Computed values

We ran r2SCAN+rVV10 with HSE06 band edges on interstitial Se in KCu2NbSe4 (No. 40) (in the growth regime where the defect forms most readily) and found that its formation energy with Fermi level in mid gap is 0.36 eV.